* cubic ordered In0.75Ga0.25Bi (P-43m): r²SCAN+rVV10 ωp 3.45 eV, Fermi velocity vF (rms) 5.33 ×10⁵ m/s, resistivity–mean free path product (ρλ) 24.4 ×10⁻¹⁶ Ω m²
* Cu2Au4Zn5 (P2/m): r2SCAN width of the hyperbolic region 0.00 eV, avg. Im ε_inter for λ from 800 to 2500 nm 31
* tetragonal CMgRuSc2 (P4/mmm): r2SCAN (remark: metallic, and in good metals electrons carry most of the heat) Pugh's ratio B/G 1.58, longitudinal sound velocity 7.16 km s⁻¹, shear wave velocity 4.19 km s⁻¹, average elastic wave velocity vm 4.65 km s⁻¹, Debye temperature θD 541 K, minimum lattice thermal conductivity κ_min 1.3 W/m-K
* orthorhombic In2Ir2RuSnY3 (Amm2): r2SCAN average Bader volume of Y 15.1 Å3, average Bader volume of Ru 22.7 Å3, average Bader volume of Ir 28.8 Å3, average Bader volume of In 21.4 Å3, average Bader volume of Sn 22.0 Å3
* orthorhombic Hg3Se2Te (Pmm2), aluminum dopant on a mercury site (Al_Hg) (site 4 of 4), 1 out of 12: AM05 theoretical E_LUMO − E_HOMO 0.000 eV
* triclinic B2CaS6Si (P1): evGW0@r²SCAN theoretical VBM–CBM gap 4.47 eV
* trigonal Mo2O8Zr (P-3m1), electrons as charge carriers: HSE06 + spin-orbit coupling thermoelectric power (TEP) at 600 K with doping of 1e+18 per cubic centimetre -678 μV K⁻¹, thermoelectric power (TEP) at 600 K with doping of 1e+19 per cubic centimetre -480 μV K⁻¹, thermoelectric power (TEP) at 600 K with doping of 1e+20 per cubic centimetre -288 μV K⁻¹, thermoelectric power (TEP) at 600 K with doping of 1e+21 per cubic centimetre -117 μV K⁻¹
* hexagonal CK2O3 (P63/mmc): r2SCAN electric field gradient Vzz at C 3.14 ×10²¹ V/m², asymmetry parameter η of the C EFG tensor 0.00, electric field gradient Vzz at O -12.0 ×10²¹ V/m², asymmetry parameter η of the O EFG tensor 0.97, O NQCC (absolute value) 7.43 MHz, highest ν_NQR(O) 1.98 MHz
* triclinic FeIn2O6Sn (P1): r²SCAN+U magnetic moment per atom 0.00 μB/atom
* triclinic BCuHO12S3 (P-1): r²SCAN+U E_hull 0.0 meV per atom, crystal density 2.91 g/cm³
* orthorhombic Fe3Pt5 (Cmmm): r2SCAN Fermi-level density of states g(EF) in the presence of SOC 0.46 per eV per atom, cohesive energy Ec including the spin-orbit interaction 5.24 eV/atom
* trigonal CuMgP2Y (P3m1): r2SCAN E_hull 0.0 meV per atom, atomization energy per atom 4.36 eV/atom, crystal density 4.19 g/cm³
* orthorhombic Pd3Se (Cmcm): r2SCAN ωp 2.90 eV, Fermi velocity vF (rms) 4.65 ×10⁵ m/s, resistivity–mean free path product (ρλ) 29.2 ×10⁻¹⁶ Ω m², smallest principal plasma frequency 2.36 eV, maximum plasma energy ħω_p 3.70 eV, ρ0λ along the best axis 19.1 ×10⁻¹⁶ Ω m²
* tetragonal Ni2O8SrV2 (I41cd): r²SCAN+U (remark: without LO-TO splitting) maximum zone-center phonon frequency (no LO-TO splitting) 934 cm⁻¹
* monoclinic Ca2CrF6 (P21/c): r²SCAN+U E_hull 113 meV per atom, crystal density 2.79 g/cm³
* monoclinic CoPt3 (C2/m): MEAM (force field) min. optical phonon freq. at Γ (imag. as negative) 97.03 cm⁻¹
* LaMnRuC2 (I-4m2): r2SCAN ε″ (interband, 0.5 eV) 17, ε″ (interband, 0.75 eV) 20, ε″ (interband, 1 eV) 29, ε″ (interband, 1.25 eV) 28, ε″ (interband, 1.5 eV) 25, ε″ (interband, 2 eV) 18
* Ca–Si–Al–O glass (16 at.% Ca, 16 at.% Si, 8 at.% Al and 60 at.% O): r²SCAN+rVV10 (remark: a learned potential made the glass) mass per unit volume 2.795 g/cm³, modulus of elasticity 82.9 GPa, mean number of nearest neighbours around a cation 4.89, average nearest-neighbor bond length 2.034 Å, ΔEf -3.22 eV/atom
* film of Cu (100) on ZnSb2O6 (100), coincidence cell 2: r²SCAN+rVV10 with HSE06 band edges (remark: this method failed a lab check: a barrier's change between two metals on one substrate) electron Schottky barrier -0.196 eV, hole Schottky barrier 3.01 eV
* monoclinic Br8Na2Sr3 (C2/m): r²SCAN+rVV10 formation energy -2.16 eV/atom
* interface of InxGa1−xSb (x = 0.1875) with InxAl1−xAs (x = 0.9375) grown on GaSb(001): HSE06 + spin-orbit coupling barrier height for electrons going from In0.1875Ga0.8125Sb to In0.9375Al0.0625As -0.713 eV, barrier height for holes going from In0.1875Ga0.8125Sb to In0.9375Al0.0625As 0.647 eV, theoretical Eg(In0.1875Ga0.8125Sb) 0.425 eV, theoretical Eg(In0.9375Al0.0625As) 0.359 eV
* Hf–Zr–O–N glass (18.4 at.% Hf, 16.3 at.% Zr, 56.8 at.% O and 8.5 at.% N): r²SCAN+rVV10 (remark: a learned potential made the glass) minimum thermal conductivity at 300 K (Cahill-Pohl model) 0.95 W/m-K, Cahill-Pohl minimum thermal conductivity at high temperature 1.1 W/m-K, P-wave velocity VP 5.09 km s⁻¹, vT 2.63 km s⁻¹
* Zn2Ga6Al3 (R-3m): r2SCAN mean atomic volume 16.7 Å^3/atom
* orthorhombic AsCuTe(011) surface (Pnma): PBEsol surface energy σ 0.40 J/m²